Simulation summary

We ran LDA on zinc-blende boron phosphide and found that its volume of the conventional unit cell (8 atoms) is 90.71 Å³ and its volume per atom is 11.34 Å³.